First-principles data

AgScZr₂ (Cm) by r²SCAN -> bulk resistivity times mean free path along the axis where the product is largest 29.0 ×10⁻¹⁶ Ω m²
B₆CaIr₁₂ (R-3m) by r²SCAN -> 5d orbital population per Ir atom (occupied states) 7.8, mean energy of the filled iridium 5d states measured from the Fermi level -3.88 eV, 2p orbital population per B atom (occupied states) 2.6, mean energy of the filled boron 2p states measured from the Fermi level -5.46 eV